Calculated properties

| Compound | Space group | Method | Width of the photon-energy range with hyperbolic dispersion [eV] | ⟨ε_2^inter⟩ (800–2500 nm) |
|---|---|---|---|---|
| Au4SiBi | Cmcm | r2SCAN | 0.00 | 46 |
| CaRh2GaSi | P4/nmm | r2SCAN | 0.00 | 43 |
| Y2Pt2Ga3 | C2/m | r2SCAN | 0.00 | 35 |
| BaPtAl | Pnma | r2SCAN | 0.00 | 36 |
| TaCr2B6 | P6/mmm | r2SCAN | 0.00 | 41 |
| La2Au4Ga3Sn | P-4m2 | r2SCAN | 0.00 | 26 |
| Au2InSnBi | C2/m | r2SCAN+rVV10 | 0.00 | 55 |
| Hf2Ni2Pt | P4/mbm | r2SCAN | 0.00 | 39 |
| Ca2Ni3Ge2 | Pmma | r2SCAN | 0.00 | 30 |
| LaPd3Bi3 | P63/m | r2SCAN+rVV10 | 0.00 | 35 |
| Pt5Sn | R32 | r2SCAN | 0.00 | 51 |
| Rh2PdSn4 | C2/m | r2SCAN | 0.00 | 34 |
| Ca2Pt3Ga4Sn | P-4m2 | r2SCAN | 0.00 | 35 |
| Mg5Rh2 | P63/mmc | r2SCAN | 0.00 | 45 |
| Fe2AuAl | P4mm | r2SCAN | 0.00 | 37 |
| Ni4Ge3Te | Pmm2 | r2SCAN | 0.00 | 35 |